DFT results

RPBE against the same structure relaxed again gives ErNiSn [P63mc] (compare: structure) a relative energy ΔE_RPBE with respect to the trial's reported lower-energy structure of 44 meV atom⁻¹.